Simulation summary

1. Cu₂MnTe₂ (space group F4̄3m, no. 216): DFT (r2SCAN) calculated band-gap energy 0.8 eV
2. CoNi14Cu (space group Amm2): DFT (r2SCAN) μ_0M_s 0.81 T, spin polarization at the Fermi level -75 %